Simulation summary

Calculations on CoRhIrPt (P4mm) with r²SCAN yield an average Bader charge of Co of 0.53 e, an average Bader charge of Rh of 0.14 e, an average Bader charge of Ir of -0.27 e and an average Bader charge of Pt of -0.39 e.

With r²SCAN, we obtain for Ca2Cu6Ge5 (I4/mmm) an average Bader charge of Ca of 1.40 e, an average Bader charge of Cu of -0.07 e and an average Bader charge of Ge of -0.48 e.

With r²SCAN, we obtain for Ca5Mg (Cmmm) an average Bader charge of Ca of 0.46 e and an average Bader charge of Mg of -2.29 e.

Calculations on Ca2GdRuO6 (Pc) with r²SCAN yield an average Bader charge of Ca of 1.58 e, an average Bader charge of Gd of 2.15 e, an average Bader charge of Ru of 2.13 e and an average Bader charge of O of -1.24 e.

Calculations on Rb2CrTe3O12 (R-3m) with r²SCAN yield an average Bader charge of Rb of 0.91 e, an average Bader charge of Cr of 2.15 e, an average Bader charge of Te of 3.48 e and an average Bader charge of O of -1.20 e.

Calculations on MgWFe4 (F-43m) with r²SCAN yield an average Bader charge of Mg of 1.59 e, an average Bader charge of W of -0.15 e and an average Bader charge of Fe of -0.36 e.

Calculations on LiCaGaN2 (P21/c) with r²SCAN yield an average Bader charge of Li of 0.86 e, an average Bader charge of Ca of 1.45 e, an average Bader charge of Ga of 1.43 e and an average Bader charge of N of -1.87 e.

With r²SCAN, we obtain for Ta4SiC2P (P-6m2) an average Bader charge of Ta of 1.58 e, an average Bader charge of Si of -1.00 e, an average Bader charge of C of -1.98 e and an average Bader charge of P of -1.37 e.